First-principles data

| formula | space group | theory | result |
|---|---|---|---|
| Sc2Hf3N4 | C2/m | r2SCAN meta-GGA | cell volume (Z = 2) 230.2 Å³ |
| trigonal InMnVF6 | P312, trigonal | GGA-PBEsol | cell volume 148.0 Å³; number of atoms in the cell 9 |
| K2NiF4-type calcium orthogermanate | - | HSE06 hybrid DFT | cell volume (14 atoms) 163.4 Å³ |
| nickeline (nickel arsenide) | - | r2SCAN meta-GGA | cell volume 56.36 Å³; number of formula units Z 2; volume per atom 14.09 Å³ |
| orthorhombic ScPdGe | Pnma, orthorhombic | r2SCAN meta-GGA | cell volume 206.8 Å³; number of formula units Z 4 |
| LaRhC2 | Amm2 | r2SCAN+rVV10 | cell volume (8 atoms) 119.2 Å³ |
| orthorhombic VW2MoSi8 | Cmmm, orthorhombic | r2SCAN+SOC | cell volume 316.4 Å³; number of formula units Z 2 |
| Ti2IrRh3Sn2 | C222 | GGA-PBEsol | cell volume (16 atoms) 245.2 Å³ |
| tetragonal MgZr3C2N2 | P4/mmm, tetragonal | r2SCAN meta-GGA | cell volume 98.08 Å³; number of formula units Z 1 |
| tetragonal FePd2Zn | P4/mmm, tetragonal | r2SCAN meta-GGA | cell volume 55.36 Å³; number of formula units Z 1; volume per atom 13.84 Å³ |
| tetragonal HfTi3Ga4Sb4 | I4mm, tetragonal | PET-OMat-S (machine-learned potential) | cell volume 480.4 Å³; number of formula units Z 2 |
| cubic Ta3NbCo4Ge4 | P-43m, cubic | HSE12 | cell volume 178.6 Å³; number of formula units Z 1 |
| rhombohedral CsNaMg(CO3)2 | R-3, rhombohedral | HSE06+D3 | cell volume (hexagonal axes, Z = 6) 853.4 Å³ |
| Al4PSb2As | Pm | PBEsol+D3(BJ) | cell volume 198.7 Å³; number of formula units Z 1; volume per atom 24.83 Å³ |
| hexagonal Ba2Mg6Ga3 | P-62m, hexagonal | r2SCAN meta-GGA | cell volume (Z = 1) 303.7 Å³ |
| orthorhombic HfGe | Pnma, orthorhombic | AM05 | cell volume (8 atoms) 142.4 Å³ |
| HgSiPH | P3m1 | r2SCAN+rVV10 | cell volume 82.88 Å³; number of formula units Z 1 |
| orthorhombic Nb2S5 | Pmmn, orthorhombic | PET-OMAD-S (machine-learned potential) | cell volume (Z = 2) 347.0 Å³ |
| hexagonal Ni3Co | P6_3/mmc, hexagonal | DFT-LDA | cell volume 80.48 Å³; number of atoms in the cell 8 |
| orthorhombic Nb4WB6 | Cmmm, orthorhombic | GGA-PBEsol | cell volume 229.9 Å³; number of atoms in the cell 22 |
| orthorhombic lanthanum gallate (LaGaO3) | Imma, orthorhombic | GGA-PBEsol | cell volume (20 atoms) 234.2 Å³ |
| trigonal CuNiAl3 | P3m1, trigonal | EAM (force field) | cell volume (Z = 1) 79.31 Å³; volume per atom 15.86 Å³ |
| Mg3HgSSe3 | Pm | DFT-LDA | cell volume 205.7 Å³; number of formula units Z 1; volume per atom 25.71 Å³ |
| tetragonal Li2PdH2 | I4/mmm, tetragonal | r2SCAN meta-GGA | cell volume 97.96 Å³; number of formula units Z 2 |
| monoclinic tantalum diarsenide (TaAs2) | C2/m, monoclinic | CHGNet 0.3.0 (machine-learned potential) | cell volume 221.5 Å³; number of formula units Z 4 |
| monoclinic BaAlSn3 | P2/m, monoclinic | r2SCAN meta-GGA | cell volume 623.4 Å³; number of formula units Z 4; volume per atom 31.17 Å³ |
| BeSnP2 | I-42d | HSE06+D3 | cell volume 303.0 Å³; number of formula units Z 4 |
| tetragonal BiGaO2S | P4mm, tetragonal | MACE-MPA-0 (machine-learned potential) | cell volume 81.65 Å³; number of atoms in the cell 5 |
| TaWTe8 | P422 | GGA-PBE | cell volume 300.9 Å³; number of atoms in the cell 10; volume per atom 30.09 Å³ |
| tetragonal La2Pt3InSn4 | P-4m2, tetragonal | r2SCAN meta-GGA | cell volume 235.4 Å³; number of atoms in the cell 10 |
| tetragonal Ir2ZnAl | P4/mmm, tetragonal | r2SCAN meta-GGA | cell volume 107.5 Å³; number of atoms in the cell 8; volume per atom 13.44 Å³ |
| orthorhombic AtBr2Cl | Cmc2_1, orthorhombic | SCAN+rVV10 | cell volume 532.5 Å³; number of atoms in the cell 16 |